crystal & symmetry & system & method & remark & result \\
\hline
Ru$_{3}$Ba$_{2}$O$_{10}$ & C2/m & - & DFT (r2SCAN) & - & F$_{vib}$(50 K) 63 meV per atom; F$_{vib}$(100 K) 61 meV per atom; F$_{vib}$(200 K) 50 meV per atom; F$_{vib}$(298 K) 32 meV per atom; F$_{vib}$(600 K) -61 meV per atom; F$_{vib}$(1000 K) -239 meV per atom \\
ZnPtCoTi & F$\bar{4}$3m & - & DFT (r2SCAN) & - & optical reflectivity R at 450 nm 56 %; optical reflectivity R at 550 nm 55 %; optical reflectivity R at 633 nm 53 %; optical reflectivity R at 650 nm 53 % \\
NiHf$_{2}$Sb & P2$_{1}$/m & - & DFT (r2SCAN) & - & E$_{f}$ -0.56 eV atom⁻¹ \\
Ru$_{3}$ZrB$_{2}$ & P6/mmm & - & DFT (r2SCAN) & - & imaginary part of the interband dielectric function at 0.5 eV 34; imaginary part of the interband dielectric function at 0.75 eV 26; imaginary part of the interband dielectric function at 1 eV 28; imaginary part of the interband dielectric function at 1.25 eV 29; imaginary part of the interband dielectric function at 1.5 eV 28; imaginary part of the interband dielectric function at 2 eV 17 \\
Y$_{6}$TeSe$_{2}$S$_{3}$ & C2/m & - & DFT (r2SCAN) & - & average Bader charge of Y 1.68 e; average Bader charge of Te -1.45 e; average Bader charge of Se -1.54 e; average Bader charge of S -1.86 e \\
KGaPaCl6 & P-31c & - & r2SCAN+rVV10 & - & first-neighbor distance r(Pa–Cl) 2.65 Å; first-neighbor distance r(Ga–Cl) 2.97 Å; first-neighbor distance r(K–Cl) 3.11 Å \\
Co$_{3}$Cs$_{2}$S$_{4}$ & Ibam & - & r2SCAN and HSE06 & - & frequency of the most intense IR-active phonon 296 1/cm; integrated IR intensity (strongest peak) 592 km/mol; total infrared absorption intensity 1902 km/mol; highest infrared-active longitudinal optical mode frequency 348 1/cm \\
Pt$_{12}$NbMg$_{3}$ & P4/mmm & - & DFT (r2SCAN) & - & Nb 4d electron count per atom (filled states) 4.1; niobium 4d band centre (filled states only, Fermi level at zero) -3.88 eV; Pt 5d electron count per atom (filled states) 9.0; platinum 5d band centre (filled states only, Fermi level at zero) -3.46 eV \\
Mo$_{3}$Se$_{4}$S$_{2}$ & P3m1 & mobile holes (h⁺) & r2SCAN+SOC & The undoped crystal's own electrons and holes change the coefficient by 10 μV/K or more up to 10¹⁸ per cm³ at 600 K and up to 10¹⁹ at 900 K, and the second set's often at heavier doping and lower temperature too. Those values, of which some even have their sign reversed, hang on the gap, and on giving electrons and holes the same relaxation time. r2SCAN usually makes a gap too narrow. HSE06 gives these bands a gap of 0.83 eV & Seebeck coefficient at 300 K and a carrier concentration of 1e+18 cm⁻³ 507 uV/K; Seebeck coefficient at 300 K and a carrier concentration of 1e+19 cm⁻³ 313 uV/K; Seebeck coefficient at 300 K and a carrier concentration of 1e+20 cm⁻³ 148 uV/K; Seebeck coefficient at 300 K and a carrier concentration of 1e+21 cm⁻³ 51 uV/K \\
La$_{2}$Mg$_{3}$Ba & P4/mmm & under uniaxial strain of -1.5% in the [110] direction & hybrid DFT (HSE06) & - & frequency of the lowest Γ-point optical mode (negative values denote imaginary frequencies) 55.86 1/cm \\
ReDy$_{3}$O$_{7}$ & C222$_{1}$ & 600 K & DFT (r2SCAN) & - & lattice heat conductivity 1.8 W/mK; phonon thermal conductivity of the isotopically pure crystal 1.8 W/mK; lattice thermal conductivity at a crystallite size of 100 nm 1.6 W/mK; thermal diffusivity of the lattice 0.63 mm²/s; constant-volume volumetric heat capacity ρc_v 2.95 MJ/(m³ K); heat-capacity-weighted mean anharmonic linewidth relative to frequency (%) 6.6 \\
CsFePdF6 & P312 & - & hybrid DFT (HSE06) & - & maximum absolute site-projected moment within Fe spheres 4.13 Bohr magnetons; maximum absolute site-projected moment within Pd spheres 1.47 Bohr magnetons \\